hexagonal WC (P-6m2): theory against experiment

C12: calculated: vdW-DF2 195 GPa; HSEsol 267 GPa; vdW-DF3-opt2 239 GPa; HSE06 249 GPa; PBE 231 GPa; B3LYP 232 GPa; PET-MAD-S 1.6 (machine-learned potential) 171.1 GPa; optB88-vdW 231 GPa; revPBE 224 GPa; LDA 257 GPa; vdW-DF-cx 244 GPa; PBE+D3 242 GPa; OFR2 240 GPa; PBE0 254 GPa | expt.: 254 GPa (single crystal)
Density: calculated: PBEsol 15.81 g/cm³; r2SCAN+rVV10 15.69 g/cm³; r2SCAN 15.61 g/cm³; LDA 15.94 g/cm³; PBE 15.44 g/cm³ | expt.: 15.7 g/cm³ (pore-free); 15.8 g/cm³ (ceramic, sintered); 15630 kg/m³, or 15.63 g/cm³ (hexagonal); 15.6 g/cm³ (298 K)
Heat capacity at 300 K: calculated: r2SCAN 35.4 J/(K mol WC); PET-OMAD-S (machine-learned potential) 35.24 J/(K mol WC); PBEsol 35.16 J/(K mol WC) | expt.: 36.1 J/(mol K) (heat capacity, 298 K); 36.09 J/(mol K) (heat capacity, 298 K); 35.7 J/(mol K) (heat capacity, 298 K)